Calculated properties

Crystal; Space group; Functional; Theoretical band gap [eV]
K4P2S6; P21/c; HSE06; 4.11